Calculations on ZrTi₄Se₈ in R3̄m with r²SCAN yield a bulk modulus of 56 GPa.

With r²SCAN, we obtain for Mn2CrGeS6 in R3 a bulk modulus of 83 GPa.

With GGA-PBEsol, we obtain for PdBe₂ in Fd3̄m a bulk modulus of 174 GPa.

Calculations on ZrMoN2 in Pnma with r²SCAN yield a bulk modulus of 291 GPa.